| formula | space group | functional | cell volume per atom [A^3/atom] |
|---|---|---|---|
| monoclinic BiSbSe₂Te | Cm | PET-OMAD-S+D3(BJ) (machine-learned potential) | 27.3 |
| monoclinic ordered PtCoSi₀.₇₅Ge₀.₂₅ | Pm | PET-OMat-S (machine-learned potential) | 13.0 |
| rhombohedral ordered Cs₀.₅K₀.₅NiCl₄ | R3̄ | r2SCAN+U+rVV10 | 29.2 |
| monoclinic MgHg₂S₃ | Cc | HSE06 | 24.8 |
| monoclinic Y₆P₂As₃Sb | C2/m | PET-OMat-S (machine-learned potential) | 24.9 |
| orthorhombic CsNa₂NpO₅ | Immm | r2SCAN | 16.4 |
| tetragonal Cu₅CoGa₂S₈ | I4̄m2 | r2SCAN | 18.0 |
| orthorhombic PtGeO₄ | Cmmm | r2SCAN | 10.1 |